ZrHf2C2 in R-3m; r2SCAN meta-GGA; colour CIELAB (L*): 72; colour CIELAB (a*): -1; colour CIELAB (b*): 1; colour CIELAB (C*): 1
double perovskite MnZnLa2O6; r2SCAN+U; net magnetic moment: 0.00 μB/atom
TiAs2O6F2 in P-3; r2SCAN+D3(BJ) (remark: doubtful); hole mass (harmonic mean over directions): 4.725 m_e
In2O3-SnO2-SiO2 glass (molar ratio 32.5:51.7:15.9); r2SCAN+rVV10 (remark: a learned potential made the glass); mean Born charge (In): 3.33 e; mean Born charge (O): -2.06 e; mean Born charge (Si): 3.35 e; mean Born charge (Sn): 4.04 e
C6H16CdN2O11 in C2/c; HSE06 hybrid DFT; theoretical band gap: 5.30 eV
Ba3OS2 in C2/c; r2SCAN + SOC; valence spin splitting: 0.00 meV; valence spin splitting coefficient α: 0.00 eV Å; conduction spin splitting: 0.00 meV; conduction spin splitting coefficient α: 0.00 eV Å
chalcopyrite zinc tin arsenide, holes; r2SCAN + SOC (remark: The undoped crystal's own electrons and holes change the coefficient by 10 μV/K or more up to 10¹⁸ per cm³ at 600 K and up to 10¹⁹ at 900 K, and the second set's often at heavier doping and lower temperature too. Those values, of which some even have their sign reversed, hang on the gap, and on giving electrons and holes the same relaxation time. r2SCAN usually makes a gap too narrow. HSE06 gives these bands a gap of 0.71 eV); highest power factor over relaxation time (with a coefficient of at least 100 microvolt per K, 300 K): 6.1 ×10¹⁰ W/(m K² s); highest power factor over relaxation time (with a coefficient of at least 100 microvolt per K, 600 K): 28 ×10¹⁰ W/(m K² s)
Mg2Sn2As3P in C2, Sb on Sn's site, in the growth that favours it most; r2SCAN+rVV10 with HSE06 band edges; formation energy with Fermi level at valence band top (charge +1): 0.19 eV; formation energy with Fermi level at valence band top (charge 0): 1.40 eV; formation energy with Fermi level at valence band top (charge -1): 2.99 eV